First-principles data

SnZnBa [P6₃/mmc] by r2SCAN → C_v(50 K) 41.7 J/(mol K), C_v(100 K) 62.4 J/(mol K), C_v(200 K) 71.4 J/(mol K), C_v(298 K) 73.2 J/(mol K), C_v(600 K) 74.4 J/(mol K), C_v(1000 K) 74.7 J/(mol K)